DFT results

[r2SCAN] Mn₂IrAl in No. 216 (remark: elastically unstable): ρ = 9.87 g/cm^3